Calculated properties

PBEsol gives GaInN2 (R3m) (uniaxial [0001] strain of +1%, laterally clamped) a strain energy per atom of 1.023 meV/atom and a longitudinal stress in uniaxial tension (+) or compression (−) of 3.112 GPa.
MACE-MPA-0 (machine-learned potential) predicts that AsNbSi (P4/nmm) (biaxial ε∥ = -2%, (001) plane) has a strain energy per atom of 15.14 meV/atom and a half-trace of the in-plane stress tensor (compression negative) of -7.421 GPa.
PET-OMat-S+D3(BJ) (machine-learned potential) gives CaMg2N2 (P-3m1) ((0001) plane strained biaxially by -2.4%, remaining dimensions unchanged) a strain energy per atom of 14.50 meV/atom and a half-trace of the in-plane stress tensor (compression negative) of -7.936 GPa.
MACE-MPA-0 (machine-learned potential) gives Al2GaN4Sc (P-42m) (biaxial ε∥ = +2.4%, (001) plane) a strain energy per atom of 9.096 meV/atom and a half-trace of the in-plane stress tensor (compression negative) of 5.007 GPa.
MACE-MPA-0 (machine-learned potential) gives C54 Si2Ti (Fddd) (biaxial ε∥ = -2%, (001) plane) a strain energy per atom of 9.935 meV/atom and a half-trace of the in-plane stress tensor (compression negative) of -6.029 GPa.
PET-MAD-S 1.6 (machine-learned potential) gives rhombohedral Al4C3 (uniaxial strain ∥ [0001]: +1.6%) a strain energy per atom of 3.071 meV/atom and a longitudinal stress in uniaxial tension (+) or compression (−) of 5.246 GPa.
CHGNet 0.3.0 (machine-learned potential) predicts that O6Sr2TiZr (I4/m) (shear strain of +3.6% between the [100] and [001] directions) has a strain energy per atom of 3.187 meV/atom and a shear stress component of 2.132 GPa.
MEAM (force field) predicts that rock salt CNb (Fm-3m) ((001) plane strained biaxially by +3%, remaining dimensions unchanged) has a strain energy per atom of 46.88 meV/atom and a half-trace of the in-plane stress tensor (compression negative) of 19.40 GPa.
rigid-ion Morse (force field) predicts that B4 OZn (biaxial ε∥ = +2.4%, (0001) plane) has a strain energy per atom of 6.748 meV/atom and a half-trace of the in-plane stress tensor (compression negative) of 3.534 GPa.
LDA predicts that AsBGaN (P-6m2) (biaxial ε∥ = -0.5%, (0001) plane) has a strain energy per atom of 1.421 meV/atom and a half-trace of the in-plane stress tensor (compression negative) of -2.889 GPa.
MACE-MPA-0+D3(BJ) (machine-learned potential) gives T2-MgAl2C2 (P-3m1) (+1.2% biaxial strain in the (0001) plane) a strain energy per atom of 4.102 meV/atom and a half-trace of the in-plane stress tensor (compression negative) of 4.708 GPa.
PBE gives YScIn2N4 (I4/mmm) (+3% shear strain between [001] and [100]) a strain energy per atom of 4.290 meV/atom and a shear stress component of 3.460 GPa.
PET-OMat-S (machine-learned potential) predicts that nickeline (AsNi) (biaxial ε∥ = +1%, (11-20) plane) has a strain energy per atom of 1.454 meV/atom and a half-trace of the in-plane stress tensor (compression negative) of 1.573 GPa.
PBE gives SnSi3 (P3m1) (+1% biaxial strain in the (0001) plane) a strain energy per atom of 2.270 meV/atom and a half-trace of the in-plane stress tensor (compression negative) of 1.523 GPa.
PBEsol gives Rb2PtC2 (P-3m1) (-1.5% biaxial strain in the (0001) plane) a strain energy per atom of 2.265 meV/atom and a half-trace of the in-plane stress tensor (compression negative) of -0.910 GPa.
PET-OMat-S (machine-learned potential) predicts that InGa7P8 (P3m1) (+2% biaxial strain in the (0001) plane) has a strain energy per atom of 8.878 meV/atom and a half-trace of the in-plane stress tensor (compression negative) of 3.127 GPa.
PET-OMAD-S+D3(BJ) (machine-learned potential) gives Al2GaN3 (P3m1) (biaxial ε∥ = -3%, (0001) plane) a strain energy per atom of 28.98 meV/atom and a half-trace of the in-plane stress tensor (compression negative) of -15.26 GPa.
PET-OMat-S (machine-learned potential) predicts that H-phase CSTi2 (biaxial ε∥ = +2%, (0001) plane) has a strain energy per atom of 10.55 meV/atom and a half-trace of the in-plane stress tensor (compression negative) of 6.502 GPa.
PBEsol+D3(BJ) gives Janus SnSSe (P3m1) (+3% biaxial strain in the (0001) plane, other dimensions held) a strain energy per atom of 18.66 meV/atom and a half-trace of the in-plane stress tensor (compression negative) of 4.224 GPa.
PBE predicts that Be5O6Zn (Cm) ((001) plane strained biaxially by +2%, remaining dimensions unchanged) has a strain energy per atom of 8.251 meV/atom and a half-trace of the in-plane stress tensor (compression negative) of 8.482 GPa.
PBEsol predicts that MgO2Zn (P-6m2) (biaxial ε∥ = -2%, (0001) plane) has a strain energy per atom of 7.706 meV/atom and a half-trace of the in-plane stress tensor (compression negative) of -5.580 GPa.
PET-OMAD-S (machine-learned potential) gives Cd5HgS2Se4 (P3m1) (+2.4% biaxial strain in the (0001) plane, other dimensions held) a strain energy per atom of 11.12 meV/atom and a half-trace of the in-plane stress tensor (compression negative) of 2.596 GPa.
PBE+D3(BJ) predicts that AsBi7Se4 (P3m1) (shear strain of +1.5% between the [1-100] and [0001] directions) (remark: doubtful) has a strain energy per atom of 0.150 meV/atom.
PBEsol predicts that B2 RuAl (Pm-3m) (+2.4% biaxial strain in the (001) plane) (remark: doubtful) has a strain energy per atom of 14.98 meV/atom.
PBE predicts that AuNaTe (P6_3/mmc) (uniaxial strain ∥ [0001]: -1%) has a strain energy per atom of 0.293 meV/atom and a longitudinal stress in uniaxial tension (+) or compression (−) of -0.239 GPa.
TPSS gives hexagonal InN (biaxial ε∥ = +1.2%, (0001) plane) a strain energy per atom of 2.822 meV/atom and a half-trace of the in-plane stress tensor (compression negative) of 2.665 GPa.
PET-OMat-S (machine-learned potential) predicts that CaF2 (Fm-3m) (+1% biaxial strain in the (111) plane) has a strain energy per atom of 1.044 meV/atom and a half-trace of the in-plane stress tensor (compression negative) of 1.178 GPa.
r2SCAN gives C2HfSi (R3m) ((0001) plane strained biaxially by +2.4%, remaining dimensions unchanged) a strain energy per atom of 17.71 meV/atom and a half-trace of the in-plane stress tensor (compression negative) of 8.588 GPa.
PBE gives cubic AsGa (biaxial ε∥ = -1.5%, (111) plane) a strain energy per atom of 5.210 meV/atom and a half-trace of the in-plane stress tensor (compression negative) of -2.340 GPa.
PBE+D3 predicts that tetragonal InLiO2 (biaxial ε∥ = +2%, (001) plane) has a strain energy per atom of 5.321 meV/atom and a half-trace of the in-plane stress tensor (compression negative) of 3.758 GPa.
LDA gives cubic AlP (biaxial ε∥ = -0.8%, (110) plane) a strain energy per atom of 1.470 meV/atom and a half-trace of the in-plane stress tensor (compression negative) of -1.480 GPa.
PET-OMAD-S (machine-learned potential) gives beta-Sn (I41/amd) (-1.6% biaxial strain in the (001) plane) a strain energy per atom of 5.142 meV/atom and a half-trace of the in-plane stress tensor (compression negative) of -2.036 GPa.